Simulation summary

| Compound | Space group | Case | Functional | Result |
|---|---|---|---|---|
| Ca2AgOsO6 | R3, no. 146 | - | r²SCAN | energy above hull (E_hull) 14 meV per atom; cohesive energy 5.07 eV per atom; total density of states (TDOS) at EF 0.40 per eV per atom; Sommerfeld parameter γ from the bare DOS at EF 9.4 mJ/(mol K²); ρ 5.88 g/cm³; formation energy E_f calculated with spin–orbit coupling (SOC) -1.858 eV per atom |
| YNiP2 | I-4m2 | (100) surface, 3.8 Å film | PBEsol+DMFT | electronic specific heat coefficient Cel/T 4.708 mJ/(mol K²) |
| Mg2AsN3 | Cmc21, no. 36 | - | GGA-PBEsol | lowest zone-center optical phonon frequency (negative if imaginary) 180.2 cm-1; relative permittivity εr (electronic contribution, averaged over directions) 4.794; mean coefficient of linear thermal expansion at T = 300 K 4.655 10⁻⁶/K; Gruneisen gamma at 300 K 0.785; Cp at 300 K 105.06 J/(mol K); S(298.15 K) 87.72 J/(mol K) |
| Co2Pt3Ni2 | I4mm, no. 107 | uniaxial strain ε = -1.2% along [110] | PBEsol+DMFT | electronic specific heat coefficient Cel/T 126.14 mJ/(mol K²) |